r²SCAN predicts that Y2(CN2)NCl (space group Cmmm, #65) has a cell volume V of 438.2 Å³ and a number of formula units Z of 4.